{"formula": "Ni₄Ta₃", "sg": "I4/mmm", "xc": "DFT-r2SCAN", "energy above the convex hull [meV/atom]": 30, "cohesive energy [eV per atom]": 6.34, "electronic density of states at the Fermi level N(EF) [per eV per atom]": 0.47, "band-structure Sommerfeld coefficient γ_band [mJ/(mol K²)]": 7.70, "theoretical density [g/cm³]": 13.49, "formation enthalpy with spin-orbit coupling [eV per atom]": -0.280}